| Crystal | Space group | Method | Result |
|---|---|---|---|
| CrMo2Fe6Si3 | Immm | PBEsol | volume of the unit cell (Z = 2) 271.6 Å³ |
| alpha-cristobalite-like CO<sub>2</sub> | - | PBEsol | cell volume V (12 atoms) 90.61 Å³ |